Calculated properties

According to r2SCAN+rVV10 with HSE06 band edges, carbon on the oxygen site in Te₂O₃F₂ (P-1) (atomic position 2i: 0.01, 0.87, 0.7) (remark: further charges may be stable) has a zero-phonon energy for electron capture at a centre of charge -1 of 2.43 eV, a relaxation energy for electron capture in charge state -1 of 1.43 eV, a mean phonon energy ħω for electron capture at q = -1 of 37 meV, a lower bound on the HR factor for electron capture at charge -1 of 38.2, a classical NMP barrier (e⁻ capture, initial charge state -1) of 0.17 eV and a free-to-bound emission peak (radiative electron capture, initial q = -1) of 1.00 eV. According to r²SCAN, CaBe2Ge2-type SmNi₂As₂ has a ρλ along the worst axis of 30.6 ×10⁻¹⁶ Ω m². According to HSE06, a complex of a carbon vacancy defect and hydrogen in an interstitial position in 3C-carborundum (F-43m) has a metastable ε(+2/+1) − E_v of 0.81 eV and a metastable E_c − ε(+2/+1) of 1.42 eV. At the r²SCAN level, Sc4Ag2TlAl (R-3m) shows a crystal density of 6.273 g cm⁻³, a ⟨d_NN⟩ of 2.904 Å, an a-axis lattice constant of 4.880 Å, a lattice parameter c of 24.14 Å and an average nearest-neighbor distance at the 8-coordinate Tl site of 3.018 Å. At the r2SCAN with HSE06 band edges level, oxygen on the fluorine site in La₃Mo₄O₁₆F (P-1) shows a full width at half maximum of the emission band at 300 K for electron capture at charge 0 of 0.79 eV. According to r²SCAN, Sc₃Hf₅As₈ (R-3m) has an abs. cross section per particle volume (small sphere in water, 400–700 nm) of 15 μm²/μm³ and an abs. cross section per particle volume (small sphere in water, 700–1350 nm) of 13 μm²/μm³. According to r²SCAN, La₂Y₃Au₂ (C2/m) has a La 5d projected DOS at the Fermi level (states/eV per La atom) of 1.01, a La 4f projected DOS at the Fermi level (states/eV per La atom) of 0.13, an Y 4d projected DOS at the Fermi level (states/eV per Y atom) of 0.93 and an Au 5d projected DOS at the Fermi level (states/eV per Au atom) of 0.069. According to HSE06, Sb₄Te₃ (R-3m) has a calculated electronic band gap of 0.0 eV.